First-principles data

r2SCAN+rVV10 run on amorphous Si–C–N (78 at.% Si, 13 at.% C and 9 at.% N, mass density 2.483 g cm⁻³) (remark: a learned potential made the glass; this method failed its lab check; its conductivities tend to be low) finished: Allen-Feldman thermal conductivity at 300 K = 0.771 W/(m K), thermal diffusivity at 300 K = 0.424 mm²/s
r2SCAN+rVV10 run on amorphous In0.05Ge0.09As0.05Se0.81 (remark: a learned potential made the glass; this method failed its lab check; its conductivities tend to be low) finished: Allen-Feldman thermal conductivity at 300 K = 0.136 W/(m K), thermal diffusivity at 300 K = 0.104 mm²/s
r2SCAN+rVV10 run on amorphous Ge22Se53Te25 (remark: a learned potential made the glass; this method failed its lab check; its conductivities tend to be low) finished: Allen-Feldman thermal conductivity at 300 K = 0.127 W/(m K), thermal diffusivity at 300 K = 0.104 mm²/s
r2SCAN+rVV10 run on amorphous Zr0.7Y0.21Hf0.09O1.9 (remark: a learned potential made the glass; this method failed its lab check; its conductivities tend to be low) finished: Allen-Feldman thermal conductivity at 300 K = 0.983 W/(m K), thermal diffusivity at 300 K = 0.395 mm²/s
r2SCAN+rVV10 run on amorphous Si50La33Ti17 oxide (remark: a learned potential made the glass; this method failed its lab check; its conductivities tend to be low) finished: Allen-Feldman thermal conductivity at 300 K = 0.680 W/(m K), thermal diffusivity at 300 K = 0.332 mm²/s
r2SCAN+rVV10 run on amorphous Sn0.7Si0.16Zn0.14O1.86 (remark: a learned potential made the glass; this method failed its lab check; its conductivities tend to be low) finished: Allen-Feldman thermal conductivity at 300 K = 0.725 W/(m K), thermal diffusivity at 300 K = 0.304 mm²/s